DFT results

Crystal, Symmetry, Method, Optical constant k of the film at 365 nm, Refractive index n of the film at 365 nm
ordered Hf₀.₅Ti₀.₅O, Imm2, "r2SCAN+U with the gap of HSE06, with independent particles", 2.57, 2.75
ordered Sb₂Se₂.₅S₀.₅, P2₁, "r2SCAN+rVV10 with the gap of HSE06, with independent particles", 1.85, 4.15
NpCo2Ge2, I4/mmm, "r2SCAN, with independent particles", 1.88, 2.62
VTa₃Se₆, P6₃22, "r2SCAN+rVV10, with independent particles", 1.42, 3.30
Sn₄Au₄Sr₃, Immm, "r2SCAN, with independent particles", 2.10, 2.06